{"formula": "amorphous Y2O3", "case": "As on Y's site, mean over sites", "xc": "DFT (r2SCAN)", "remark": "the same calculation in HSE06 failed its lab check; a learned potential made the glass", "(+/2+) level relative to the valence band maximum [eV]": 1.98, "(0/+) level relative to the valence band maximum [eV]": 0.69, "(-/0) level relative to the valence band maximum [eV]": 3.13, "(0/2+) level relative to the valence band maximum [eV]": 1.33}
{"formula": "Mn4GeSe8", "sg": "R-3m, #166", "xc": "DFT (r2SCAN)", "3d orbital population per Mn atom (occupied states)": 5.3, "band center ε_3d − E_F of occupied Mn states [eV]": -3.62, "4s orbital population per Ge atom (occupied states)": 1.8, "band center ε_4s − E_F of occupied Ge states [eV]": -7.40, "4p orbital population per Ge atom (occupied states)": 2.0, "4p orbital population per Se atom (occupied states)": 4.6}